At the HSE06 level, a neutral Th antisite on the Ra site in hexagonal RaThN₂ (space group P6₃/mmc) (32-atom supercell, elemental reference states) (remark: doubtful: it includes the strain energy of another functional's geometry) shows an E_f of -1.37 eV.
At the HSE06 level, a neutral Si antisite on the Cu site in hexagonal ErCuSi (space group P6₃/mmc) (24-atom supercell, elemental reference states) (remark: doubtful: it includes the strain energy of another functional's geometry) shows an E_f of 1.05 eV.
According to r2SCAN+rVV10, a neutral vacancy on the Ag sublattice in monoclinic AgCdAlTe₃ (space group Cm) (in the silver-rich limit) has an E_f of 0.28 eV.
At the r2SCAN level, a neutral O vacancy in ZnGeTeO6 (space group P312) (O-rich) shows an E_f of 2.86 eV.
According to rSCAN, a neutral La vacancy in LaSeCl (space group Pnma) (24-atom cell, from the pure elements) (remark: doubtful: it includes the strain energy of another functional's geometry) has an E_f of 9.01 eV.
At the OFR2 level, a neutral F vacancy (site 3 of 3) in W2OF8 (space group C2/m) (33-atom cell, from the pure elements) (remark: doubtful: it includes the strain energy of another functional's geometry) shows an E_f of 4.55 eV.
At the LDA level, a neutral vacancy on the Nb sublattice in monoclinic NbOCl₂Br (space group C2) (30-atom supercell, elemental reference states) (remark: doubtful: it includes the strain energy of another functional's geometry) shows an E_f of 10.22 eV.
According to PET-OMat-S (machine-learned potential), a neutral vacancy on the Tl sublattice (9-fold site) in orthorhombic Tl₃FeCl₅ (space group Fmmm) (36-atom supercell, elemental reference states) has an E_f of 0.68 eV.
At the r2SCAN level, a neutral K vacancy in K3PtH5 (space group P4/mbm) (site 4h at 0.18 0.68 0.5, K-rich) shows an E_f of 3.34 eV.
According to HSE06, a neutral Au antisite on the As site in trigonal Ca₂Au₂AsSb (space group P3m1) (24-atom supercell, elemental reference states) (remark: doubtful: it includes the strain energy of another functional's geometry) has an E_f of 1.03 eV.
At the r2SCAN+D3(BJ) level, a neutral vacancy on the Ti sublattice (site 2 of 3) in trigonal ZrTi₃C₂Se₂ (space group P3m1) (32-atom supercell, elemental reference states) shows an E_f of 4.52 eV.
According to optPBE-vdW, a neutral Pd antisite on the Ga site in tetragonal ZrPd₅Ga (space group P4/mmm) (28-atom supercell, elemental reference states) has an E_f of 2.92 eV.
At the HSE06 level, a neutral N-on-Zn antisite (4-fold site) in Zn2GeSiN4 (space group Pm) (32-atom cell, from the pure elements) shows an E_f of 5.22 eV.
According to r2SCAN, a neutral vacancy on the Au sublattice in tetragonal Zr₆AuAg (space group I4/mmm) (32-atom supercell, elemental reference states) has an E_f of 2.48 eV.
At the PET-MAD-S 1.6 (machine-learned potential) level, a neutral vacancy on the Al sublattice in trigonal Zr₃W₃Al₂C₄ (space group P3̄m1) (48-atom supercell, elemental reference states) shows an E_f of 2.97 eV.
At the HSE06 level, a neutral Au antisite on the Ca site in cubic Ca₃YAu₄ (space group Im3̄m) (32-atom supercell, elemental reference states) (remark: doubtful: it includes the strain energy of another functional's geometry) shows an E_f of 1.03 eV.
At the PBEsol level, a neutral Mo antisite on the Ta site (site 1 of 2) in orthorhombic Ta₃Mo₅ (space group Cmmm) (Mo-rich environment, 32 atoms per supercell) shows an E_f of -0.09 eV.
At the HSE06 level, a neutral Ni vacancy (site 1 of 4) in Sc3Ni8In (space group R3m) (36-atom cell, from the pure elements) (remark: doubtful: it includes the strain energy of another functional's geometry) shows an E_f of 1.34 eV.
According to MACE-MPA-0 (machine-learned potential), a neutral Al vacancy (12-fold site) in Mo3Co2PtAl2 (space group Pm) (32-atom cell, from the pure elements) has an E_f of 2.80 eV.
At the r2SCAN level, a neutral vacancy on the Zn sublattice in tetragonal BeZnSi₂As₄ (space group I4̄) (in the zinc-rich limit) shows an E_f of 2.81 eV.
At the r2SCAN level, a neutral vacancy on the Ca sublattice in cubic CaNi₃O₄ (space group Pm3̄n) (32-atom supercell, elemental reference states) shows an E_f of 6.56 eV.
At the r2SCAN+D3(BJ) level, a neutral Mo vacancy in TiMoS2Se2 (space group P3m1) (24-atom cell, from the pure elements) (remark: doubtful: the cell, or its vacuum, may be too small for this result) shows an E_f of 5.60 eV.
According to PBEsol, neutral N in an interstitial position in monoclinic IrAg₂Zn₅ (space group C2/m) (32-atom supercell, elemental reference states) has an E_f of 1.90 eV.
According to r2SCAN, a neutral vacancy on the Pd sublattice in tetragonal Ti₂FePd₉ (space group P4/mmm) (in the palladium-rich limit) has an E_f of 1.86 eV.